{"compound": "Sr2CaBi2", "space_group": "P-3m1, No. 164", "system": "conduction-band electrons", "method": "HSE06+SOC", "Seebeck coefficient (1e+18 cm⁻³ doping, 900 K) [μV/K]": -147, "Seebeck coefficient (1e+19 cm⁻³ doping, 900 K) [μV/K]": -197, "Seebeck coefficient (1e+20 cm⁻³ doping, 900 K) [μV/K]": -133}
{"compound": "Cd2Sn2AsP3", "space_group": "C2", "system": "holes", "method": "HSE06+SOC", "Seebeck coefficient (1e+18 cm⁻³ doping, 900 K) [μV/K]": 649, "Seebeck coefficient (1e+19 cm⁻³ doping, 900 K) [μV/K]": 459, "Seebeck coefficient (1e+20 cm⁻³ doping, 900 K) [μV/K]": 271, "Seebeck coefficient (1e+21 cm⁻³ doping, 900 K) [μV/K]": 118}
{"compound": "Cs3As2Cl9", "space_group": "P-3m1, No. 164", "system": "p-type conduction", "method": "r2SCAN+SOC", "Seebeck coefficient (1e+18 cm⁻³ doping, 900 K) [μV/K]": 653, "Seebeck coefficient (1e+19 cm⁻³ doping, 900 K) [μV/K]": 455, "Seebeck coefficient (1e+20 cm⁻³ doping, 900 K) [μV/K]": 259, "Seebeck coefficient (1e+21 cm⁻³ doping, 900 K) [μV/K]": 76}
{"compound": "Ca3Ga5", "space_group": "Cmcm, No. 63", "system": "p-type conduction", "method": "r2SCAN+SOC", "remark": "The undoped crystal's own electrons and holes change the coefficient by 10 μV/K or more up to 10²¹ per cm³ at 300 K, up to 10²¹ at 600 K and up to 10²¹ at 900 K, and the second set's often at heavier doping and lower temperature too. Those values hang on the overlap, and on giving electrons and holes the same relaxation time. r2SCAN can close a real gap. HSE06 gives these bands no gap", "Seebeck coefficient (1e+18 cm⁻³ doping, 900 K) [μV/K]": 20, "Seebeck coefficient (1e+19 cm⁻³ doping, 900 K) [μV/K]": 20, "Seebeck coefficient (1e+20 cm⁻³ doping, 900 K) [μV/K]": 20, "Seebeck coefficient (1e+21 cm⁻³ doping, 900 K) [μV/K]": 17}